First-principles data

compound	space group	functional	remark	result
Cs2SrPbBi2	P-4m2	r²SCAN	-	cell volume V (Z = 1) 286.8 Å³
okayamalite (Ca2SiB2O7)	-	r²SCAN	-	cell volume V (24 atoms) 242.4 Å³
BABF (BaAl(BO3)F2)	P-62c, hexagonal	r²SCAN	-	unit cell volume (Z = 2) 193.8 Å³
Ca2Fe2TaN5	Pbam, orthorhombic	r²SCAN	-	cell volume (20 atoms) 241.6 Å³
CsK3Cl4	Im-3m, cubic	r²SCAN	-	volume of the conventional unit cell (16 atoms) 472.6 Å³
Ni4BeAlSi4	P-3m1, trigonal	r²SCAN	-	cell volume V (Z = 1) 118.8 Å³
Li3CoP2O8	P21/m, monoclinic	PBE+U	-	volume of the conventional unit cell (Z = 2) 282.2 Å³; volume per atom 10.08 Å³
B2 LaAg	-	r²SCAN	-	unit cell volume (Z = 1) 55.56 Å³
HfNbSn2S8	Cm	PBE+D3(BJ)	-	volume of the unit cell (Z = 2) 521.1 Å³
4H-BaRuO3	P63/mmc	r²SCAN	-	volume of the unit cell 273.0 Å³; number of atoms in the cell 20
AuCuIn4	I422, tetragonal	GGA-PBEsol	-	cell volume (12 atoms) 244.1 Å³
Mg4S2SeTe	P3m1, trigonal	GGA-PBEsol	doubtful	cell volume V (8 atoms) 206.6 Å³; volume per atom 25.82 Å³
tetragonal calcium titanate perovskite	-	rigid-ion Morse (force field)	-	unit cell volume 225.6 Å³; number of formula units Z 4
Ba2BiSb2	Immm, orthorhombic	r²SCAN+rVV10	-	volume of the unit cell (10 atoms) 365.7 Å³; volume per atom 36.57 Å³
Mo4RhPt3	Amm2	HSE03+SOC	-	unit cell volume (16 atoms) 235.8 Å³; volume per atom 14.74 Å³
monoclinic hafnium oxide	-	HSE	-	volume of the conventional unit cell (12 atoms) 138.7 Å³
Heusler TiCo2Mn	-	r²SCAN	doubtful	unit cell volume 200.1 Å³; number of atoms in the cell 16
Cu2ZnO4	Imma, orthorhombic	r²SCAN	-	unit cell volume (28 atoms) 285.6 Å³
Hf3P2Se2S	Amm2, orthorhombic	PET-OMat-S (machine-learned potential)	-	cell volume (Z = 2) 328.0 Å³; volume per atom 20.50 Å³
Ir2P2SeS	P21, monoclinic	r²SCAN	-	unit cell volume 190.3 Å³; number of formula units Z 2
BaCoTe2O8	C2/m	GGA-PBEsol	-	cell volume V (24 atoms) 382.9 Å³; volume per atom 15.96 Å³
MgSc2In3	P2/m, monoclinic	r²SCAN+D3(BJ)-ATM	-	volume of the conventional unit cell 131.3 Å³; number of atoms in the cell 6
SiGe7	P-43m, cubic	Tersoff (force field)	-	unit cell volume 178.2 Å³; number of formula units Z 1; volume per atom 22.28 Å³
Ag2HgSiOTe3	Cm, monoclinic	r²SCAN	-	unit cell volume (Z = 2) 453.3 Å³